DFT results

Ti4TaC5 [I4/mmm] by PBEsol => unit cell volume (20 atoms) 202.8 Å³, volume per atom 10.14 Å³
Br3F [Cmc2_1] by r²SCAN+D4 => unit cell volume (Z = 4) 441.8 Å³, volume per atom 27.61 Å³
platinum by CHGNet 0.3.0 (machine-learned potential) => unit cell volume (4 atoms) 62.87 Å³
Ba3In [Pnma] by r2SCAN => unit cell volume (Z = 4) 848.8 Å³, volume per atom 53.05 Å³
PtRhNi [P3m1] by r2SCAN => unit cell volume (6 atoms) 81.64 Å³
Ag2MoTe4 [P-42m] by rev-vdW-DF2 => unit cell volume 221.8 Å³, number of atoms in the cell 7
zinc-blende SiGe by GFN1-xTB (tight binding) => unit cell volume (8 atoms) 185.1 Å³
tetragonal molybdenum monoboride by LDA => unit cell volume 159.9 Å³, number of formula units Z 8